DFT-PBE predicts that ordered In₀.₅AlGa₀.₅Se₃ (Cm) has a volume of the unit cell (20 atoms) of 532.9 Å³.
BKS (force field) gives alpha-quartz silicon dioxide (P3₂21) a volume of the unit cell (9 atoms) of 114.5 Å³.
rev-vdW-DF2 gives Al₃PAsSb (Imm2) a volume of the unit cell of 295.3 Å³ and a number of formula units Z of 2.
r²SCAN+rVV10 predicts that Na₂MgSnBr₆ (R3) has a volume of the unit cell (hexagonal axes, Z = 3) of 873.0 Å³.
DFT-r2SCAN predicts that Sc₂GaN₃ (I4/mmm) has a volume of the unit cell (Z = 2) of 129.8 Å³ and a volume per atom of 10.82 Å³.
DFT-PBE gives Ga₄AlN₅ (I4̄m2) a volume of the unit cell of 230.7 Å³ and a number of formula units Z of 2.
DFT-PBEsol predicts that SrCa₈Pd₆ (R3̄) has a volume of the unit cell (hexagonal axes) of 1157 Å³ and a number of atoms in the cell of 45.
DFT-PBEsol gives Ti₃VN₄ (Cmmm) a volume of the unit cell (Z = 2) of 145.1 Å³ and a volume per atom of 9.070 Å³.
PET-OMat-S (machine-learned potential) predicts that KCoF₃ (potassium cobalt trifluoride) (P4/mmm) has a volume of the unit cell of 70.01 Å³ and a number of atoms in the cell of 5.
DFT-HSE06 predicts that K₃Mn₂O₈ (P2₁/m) has a volume of the unit cell (Z = 2) of 422.8 Å³.
r²SCANh predicts that LiCoPO₄ (lithium cobalt phosphate) (Cmcm) has a volume of the unit cell of 271.9 Å³ and a number of atoms in the cell of 28.
WC gives Ba₂SrMg (P4/mmm) a volume of the unit cell of 191.5 Å³, a number of atoms in the cell of 4 and a volume per atom of 47.88 Å³.